Simulation summary

Calculations on Bi2Hg3Sb2 (R-3m) with r2SCAN+D4 yield a sliding energy barrier of 8.26 meV Å⁻² and a sliding barrier ΔE_slide (larger value if there are two inequivalent gaps) of 8.26 meV Å⁻².

With rev-vdW-DF2, we obtain for Y3C2 (P-3m1) a sliding energy barrier of 4.33 meV Å⁻² and a sliding barrier ΔE_slide (larger value if there are two inequivalent gaps) of 4.33 meV Å⁻².

Calculations on VSCl (Pmmn) with r2SCAN+D4 yield a sliding energy barrier of 4.47 meV Å⁻².

Calculations on Ta2HfTe6 (C2/m) with r2SCAN+rVV10 yield a sliding energy barrier of 3.22 meV Å⁻² and a sliding barrier ΔE_slide (larger value if there are two inequivalent gaps) of 3.22 meV Å⁻².

With r²SCAN, we obtain for Na2CaSi4 (R-3m) a sliding energy barrier of 1.25 meV Å⁻² and a sliding barrier ΔE_slide (larger value if there are two inequivalent gaps) of 1.25 meV Å⁻².